According to DFT-PBEsol, InSnI$_3$(110) surface in C2/m, monoclinic (film 8.6 angstroms in thickness) has a conduction band minimum below the vacuum level of 3.57 eV.
According to DFT-r2SCAN, YNiIr2Al4 in R-3m has a real part of the dielectric function at 633 nm of -0.99 and an optical dielectric constant (imaginary part, 633 nm) of 14.
At the DFT-PBEsol level, VP$_2$ (vanadium diphosphide) in C2/m, monoclinic (-0.8% uniaxial deformation along [001]) shows a lowest optical-branch frequency at the BZ center (negative for an imaginary mode) of 219.3 cm-1.
At the DFT-HSE06 level, a random mixed crystal of (Lu$_{0.1}$Sc$_{0.9}$)$_2$Si$_2$O$_7$ in C2/m, monoclinic shows an energy gap to the conduction band edge at the zone-boundary point k = (0, 1, 0.5) of 6.84 eV.
According to r2SCAN+rVV10, K$_2$TlCeS$_4$ in P2/m, monoclinic has a magnetic polarization J of 0.039 T and a P(E$_F$) of 77 %.
According to DFT-r2SCAN, CaAu$_2$In$_2$ in P2$_1$/m, monoclinic has a mean net atomic charge of Ca from Bader analysis of 1.44 e, a mean net atomic charge of Au from Bader analysis of -1.08 e and a mean net atomic charge of In from Bader analysis of 0.36 e.
According to DFT-r2SCAN, Cu$_5$Al in P$\bar{6}$2m, hexagonal has an elastic shear modulus of 56.2 GPa, an E-modulus of 151 GPa, a transverse contraction ratio of 0.34, a density of 8.05 g/cm^3, an incompressibility K of 155 GPa and a universal anisotropy index A^U of 0.42.
According to r2SCAN+U, Cr$_4$O$_7$ in P$\bar{1}$, triclinic has an average volume per atom of 9.7 A^3/atom.
At the r2SCAN+U level, FeUO$_4$ (iron uranate) in Pca2$_1$, orthorhombic shows an incompressibility of 128 GPa.
According to DFT-PBEsol, elpasolite Cs$_2$LiLuCl$_6$ has a lowest optical-branch frequency at the BZ center (negative for an imaginary mode) of 48.26 cm-1.
At the DFT-r2SCAN level, ordered In$_{0.25}$Ga$_{0.5}$Al$_{0.25}$ in P4/mmm, tetragonal shows a magnitude of C$_Q$(Ga) of 1.95 MHz, a max. NQR freq. (Ga) of 0.973 MHz, an EFG V$_{zz}$ (Al) of 0.04 ×10²¹ V/m², an Al quadrupolar asymmetry parameter η$_Q$ of 0.00, a magnitude of C$_Q$(Al) of 0.143 MHz and a max. NQR freq. (Al) of 0.043 MHz.
At the rVV10 level, V$_2$Se in P4/nmm, tetragonal shows a density of electronic states g(E) within roughly 0.2 eV on either side of the Fermi level of 0.891 states/eV per atom.